crystal & symmetry & functional & remark & net moment [μB/formula unit] \\
\hline
orthorhombic Ba$_{16}$CaPt$_7$O$_{24}$ & Amm2, #38 & HSE & - & 0.00 \\
Ca2Cu(PO4)2 & C2/m & r2SCAN+U+rVV10 & - & 0.00 \\
SrAg5 & P6/mmm & r²SCAN & - & 0.00 \\
hexagonal CaLaTe$_2$ & P6$_3$/mmc, #194 & r2SCAN+rVV10 & - & 0.00 \\
thortveitite-type indium digermanate & C2/m, #12 & HSE & - & 0.00 \\
hexagonal LuFe$_3$B$_2$ & P6/mmm, #191 & r²SCAN & - & 4.76 \\
V3GeN & Cmcm & r²SCAN & - & 0.00 \\
triclinic BaAl$_2$SiTe$_6$ & P1, #1 & r²SCAN & - & 0.00 \\
Hf2SeBr5 & Cm & rev-vdW-DF2 & - & 0.00 \\
monoclinic Nb$_4$Cr$_2$RuPd & Pm, #6 & r²SCAN & another spin order may be lower & 3.05 \\
monoclinic Cr$_4$GeO$_8$ & C2/m, #12 & r²SCAN & another spin order may be lower & 12.00 \\
cubic ReRu$_3$Si$_4$ & Im-3m, #229 & r²SCAN & - & 0.00 \\
hexagonal CoIn & P6/mmm, #191 & r²SCAN & - & 1.6 \\
cubic MnZnGe & F-43m, #216 & r²SCAN & - & 3.55 \\
B8 beryllium selenide & - & HSEsol & - & 0.00 \\
Cr3Fe3Bi2 & P-6m2 & GGA-PBE & another spin order may be lower & 7.31 \\